At the r2SCAN level, Sr2Ag3Au in Fmmm shows a n(Ag 4d) per atom summed over filled states of 9.9, a silver 4d band centre (filled states only, Fermi level at zero) of -4.97 eV, a n(Au 5d) per atom summed over filled states of 9.9 and a gold 5d band centre (filled states only, Fermi level at zero) of -4.47 eV.
At the r2SCAN level, orthorhombic InLa2SbO7 in Imma (temperature: 300 K) shows an a-axis lattice thermal conductivity of 4.1 W m⁻¹ K⁻¹, a κ_L,b of 5.2 W m⁻¹ K⁻¹ and a c-axis lattice thermal conductivity of 4.7 W m⁻¹ K⁻¹.
According to r2SCAN+U+rVV10 shifted to the HSE06 gap, rhombohedral Mn3Na2Br8 in R-3m has a refractive index for 589 nm light polarised normal to the c axis of 1.88 and a c-axis refractive index at 589 nm of 1.87.
According to r2SCAN+rVV10, hexagonal ordered Ga0.75Al0.25Se in P63mc (temperature: 300 K) has an a-axis lattice thermal conductivity of 25 W m⁻¹ K⁻¹, a κ_L,b of 25 W m⁻¹ K⁻¹ and a c-axis lattice thermal conductivity of 0.84 W m⁻¹ K⁻¹.
According to r2SCAN, triclinic CuPd6Ni8 in P-1 has an orbital-resolved DOS at E_F for Ni 3d (eV⁻¹ per Ni atom) of 1.02, an orbital-resolved DOS at E_F for Pd 4d (eV⁻¹ per Pd atom) of 0.53 and an orbital-resolved DOS at E_F for Cu 3d (eV⁻¹ per Cu atom) of 0.22.
According to r2SCAN, CaCO3 in P-1 has a Froehlich coupling parameter of the electron polaron of 5.04, a polaron binding energy for electrons of 316 meV, an electron polaron effective mass of 6.8 m₀, a hole polaron coupling constant (Froehlich alpha) of 8.12 and a ⟨ħω_LO⟩ of 58 meV.
At the r2SCAN level, tetragonal Cu2Y3 in P4/mbm shows a ΔH_f of -0.2 eV atom⁻¹.
According to r2SCAN, the neutral Cu vacancy in trigonal Al6Cu3Sr2 in P31m (calculated in a cell of 33 atoms) has a N(E) within ~0.4 eV of E_F of 0.410 states/eV per atom.
At the r2SCAN level, tetragonal BiAg2Mg2 in P4/mbm shows a main component V_zz of the EFG tensor at Mg of 1.56 ×10²¹ V/m², a magnesium electric field gradient (EFG) asymmetry parameter of 0.31, a modulus of the magnesium nuclear quadrupole coupling e²Qq/h of 7.49 MHz, a frequency of the uppermost Mg NQR line of 2.21 MHz, a main component V_zz of the EFG tensor at Ag of -4.26 ×10²¹ V/m² and a silver electric field gradient (EFG) asymmetry parameter of 0.11.
According to r2SCAN, monoclinic InPtBa3 in C2/m has a worst-axis ρ_0λ of 58.2 ×10⁻¹⁶ Ω m².
According to r2SCAN with HSE06's shift, amorphous Al0.65Si0.35OxNy (N/(N+O) = 0.25) (remark: a learned potential made the glass) has a computed Tauc optical gap of 5.317 eV and an index of refraction at 633 nm of 1.731.
At the r2SCAN+rVV10 with HSE06 band edges level, P substituting for S in tetragonal copper(I) tetrathiomolybdate in P-42m shows a number of unpaired electrons in the +1 charge state of 0.00, a number of unpaired electrons in the 0 charge state of 1 and a number of unpaired electrons in the -1 charge state of 0.00.
According to r2SCAN, cubic Lu4O in Pm-3m has an orientationally averaged unscreened plasma frequency of 3.889 eV and a direction-averaged resistivity scaling figure of merit (ρ_0λ) of 10.94 10⁻¹⁶ Ω m².
At the PBEsol level, Ba2GeAs2 in P21/c shows a computed maximum bandgap in the neighbourhood of the Fermi energy of 0.507 eV and a computed energy of the lowest unoccupied state relative to the highest occupied state of 0.507 eV.
At the r2SCAN level, monoclinic Ru3LaBa4O12 in C2/m shows a hull distance of 3 meV per atom, a cohesive energy of 5.60 eV atom⁻¹ and a D_calc of 6.45 g cm⁻³.
According to HSE06, monoclinic Ba4SiGeS4Se4 in Pm (-1.5% [010] uniaxial strain) has a computed direct band gap of 3.146 eV.
At the r2SCAN level, monoclinic In5Mg6Sb in P2/m shows a second-order elastic constant C46 of -1.0 GPa.
According to MEAM (force field), TiNi5 in Cmmm (+1.5% biaxial strain in the (001) plane) has a strain energy of 4.553 meV per atom and an average in-plane stress (tensile positive) of 4.086 GPa.
At the r2SCAN level, triclinic TiCa4N4 in P-1 shows a main component V_zz of the EFG tensor at Ti of -3.56 ×10²¹ V/m², a titanium electric field gradient (EFG) asymmetry parameter of 0.44, a modulus of the titanium nuclear quadrupole coupling e²Qq/h of 21.2 MHz and a frequency of the uppermost Ti NQR line of 4.46 MHz.
At the r2SCAN level, rhombohedral Ru3CuO12 in R3c shows a phonon free energy F_ph(50 K) of 67 meV per atom, a phonon free energy F_ph(100 K) of 63 meV per atom, a phonon free energy F_ph(200 K) of 46 meV per atom, a phonon free energy F_ph(298 K) of 22 meV per atom, a phonon free energy F_ph(600 K) of -87 meV per atom and a phonon free energy F_ph(1000 K) of -287 meV per atom.
At the r2SCAN level, rhombohedral In2Mg7La3 in R-3m shows an ω_p of 2.99 eV, a Fermi-surface rms average of v_F of 3.42 ×10⁵ m/s, a ρ_0λ product of 20.2 ×10⁻¹⁶ Ω m², a minimum plasma frequency of 2.93 eV, a largest principal value of ω_p of 3.12 eV and a ρ_0λ along the best axis of 18.7 ×10⁻¹⁶ Ω m².
At the r2SCAN with HSE06 band edges level, Mg substituting for Ga in stannite-type GaZn2CuS4 (under the most favorable growth conditions for the defect) shows an E_form at the VBM (q = 0) of 1.31 eV and an E_form at the VBM (q = -1) of 1.42 eV.
According to r2SCAN, tetragonal Sc4PS3 in I4/mmm (remark: metallic, and in good metals electrons carry most of the heat) has a Pugh's ratio B/G of 1.58, a speed of sound (longitudinal) of 7.36 km s⁻¹, a shear wave velocity of 4.31 km s⁻¹, a mean sound velocity v_m of 4.78 km s⁻¹, a θ_Debye of 543 K and a minimum lattice contribution to the thermal conductivity of 1.3 W m⁻¹ K⁻¹.
At the r2SCAN level, rhombohedral Al8AgCa3 in R3m shows a worst-axis ρ_0λ of 16.3 ×10⁻¹⁶ Ω m².